a-Al$_{0.95}$Si$_{0.05}$O$_{1.05}$N$_{0.31}$ by r²SCAN+rVV10 (remark: a learned potential made the glass; this method failed its lab check; its conductivities tend to be low) => Allen-Feldman thermal conductivity (600 K) 1.88 W/(m K)
a-SiO$_{2}$-ZnO-Al$_{2}$O$_{3}$ (26.6 mol% ZnO and 6.4 mol% Al$_{2}$O$_{3}$, balance SiO$_{2}$) by r²SCAN+rVV10 (remark: a learned potential made the glass; this method failed its lab check; its conductivities tend to be low) => Allen-Feldman thermal conductivity (600 K) 0.944 W/(m K)
a-SnO$_{2}$-MgO-Ga$_{2}$O$_{3}$ (22.8 mol% MgO and 3.6 mol% Ga$_{2}$O$_{3}$, balance SnO$_{2}$) by r²SCAN+rVV10 (remark: a learned potential made the glass; this method failed its lab check; its conductivities tend to be low) => Allen-Feldman thermal conductivity (600 K) 0.986 W/(m K)
amorphous Si89La11 oxynitride with 65% N by r²SCAN+rVV10 (remark: a learned potential made the glass; this method failed its lab check; its conductivities tend to be low) => Allen-Feldman thermal conductivity (100 K) 0.380 W/(m K), Allen-Feldman thermal conductivity (150 K) 0.603 W/(m K), Allen-Feldman thermal conductivity (200 K) 0.774 W/(m K), Allen-Feldman thermal conductivity (250 K) 0.902 W/(m K), Allen-Feldman thermal conductivity (400 K) 1.13 W/(m K), Allen-Feldman thermal conductivity (500 K) 1.21 W/(m K)
amorphous Zr58Hf27La15 oxynitride with 28% N by r²SCAN+rVV10 (remark: a learned potential made the glass; this method failed its lab check; its conductivities tend to be low) => Allen-Feldman thermal conductivity (600 K) 0.986 W/(m K)
amorphous Sr50Zr50 oxide by r²SCAN+rVV10 (remark: a learned potential made the glass; this method failed its lab check; its conductivities tend to be low) => Allen-Feldman thermal conductivity (600 K) 0.830 W/(m K)
a-La$_{0.54}$Al$_{0.46}$O$_{1.5}$ by r²SCAN+rVV10 (remark: a learned potential made the glass; this method failed its lab check; its conductivities tend to be low) => Allen-Feldman thermal conductivity (100 K) 0.389 W/(m K), Allen-Feldman thermal conductivity (150 K) 0.534 W/(m K), Allen-Feldman thermal conductivity (200 K) 0.636 W/(m K), Allen-Feldman thermal conductivity (250 K) 0.706 W/(m K), Allen-Feldman thermal conductivity (400 K) 0.815 W/(m K), Allen-Feldman thermal conductivity (500 K) 0.848 W/(m K)
amorphous Al46Lu38Hf16 oxide by r²SCAN+rVV10 (remark: a learned potential made the glass; this method failed its lab check; its conductivities tend to be low) => Allen-Feldman thermal conductivity (100 K) 0.346 W/(m K), Allen-Feldman thermal conductivity (150 K) 0.488 W/(m K), Allen-Feldman thermal conductivity (200 K) 0.599 W/(m K), Allen-Feldman thermal conductivity (250 K) 0.682 W/(m K), Allen-Feldman thermal conductivity (400 K) 0.823 W/(m K), Allen-Feldman thermal conductivity (500 K) 0.868 W/(m K)
amorphous Hf oxynitride with 43% N by r²SCAN+rVV10 (remark: a learned potential made the glass; this method failed its lab check; its conductivities tend to be low) => Allen-Feldman thermal conductivity (100 K) 0.414 W/(m K), Allen-Feldman thermal conductivity (150 K) 0.559 W/(m K), Allen-Feldman thermal conductivity (200 K) 0.673 W/(m K), Allen-Feldman thermal conductivity (250 K) 0.758 W/(m K), Allen-Feldman thermal conductivity (400 K) 0.899 W/(m K), Allen-Feldman thermal conductivity (500 K) 0.943 W/(m K)